crystal	symmetry	theory	G_VRH [GPa]	E_VRH [GPa]	elastic tensor component C11 [GPa]	elastic tensor component C12 [GPa]	elastic tensor component C13 [GPa]	elastic tensor component C33 [GPa]
InBP2	R-3m, #166	MACE-MPA-0 (machine-learned potential)	12.91	36.37	124.0	73.56	49.11	63.56